{"formula": "Ca2Rh4IrB4", "sg": "Fmmm", "xc": "r2SCAN", "formation energy per atom [eV/atom]": -0.7}
{"formula": "Cs2PuBr4Cl2", "sg": "C2/m", "xc": "r²SCAN+U", "formation energy per atom [eV/atom]": -2.0}
{"formula": "C3H3BrN2S3", "sg": "P21/m", "xc": "LDA", "remark": "doubtful: it includes the strain energy of another functional's geometry", "formation energy per atom [eV/atom]": 0.0}
{"formula": "VInSn4", "sg": "P4/mcc", "xc": "r2SCAN", "formation energy per atom [eV/atom]": 0.1}
{"formula": "BaNi2Si2N", "sg": "I4/mmm", "xc": "r²SCAN+rVV10", "formation energy per atom [eV/atom]": -0.8}
{"formula": "SnSbP2", "sg": "R-3m", "xc": "r2SCAN", "formation energy per atom [eV/atom]": 0.1}
{"formula": "Sm2Zr3O9", "sg": "P-1", "case": "no spin", "xc": "r2SCAN", "formation energy per atom [eV/atom]": -3.8}
{"formula": "HfMnSi", "sg": "Pnma", "xc": "r2SCAN", "formation energy per atom [eV/atom]": -0.7}
{"formula": "TiCuAuZn", "sg": "F-43m", "xc": "r2SCAN", "formation energy per atom [eV/atom]": -0.2}
{"formula": "Tm2Au2In", "sg": "P4/mbm", "xc": "r2SCAN", "formation energy per atom [eV/atom]": -0.9}
{"formula": "PtAsSe4", "sg": "C2/m", "xc": "r²SCAN+rVV10", "formation energy per atom [eV/atom]": -0.2}
{"formula": "KSr2RuO5", "sg": "Immm", "xc": "r2SCAN", "remark": "not the ground state", "formation energy per atom [eV/atom]": -2.2}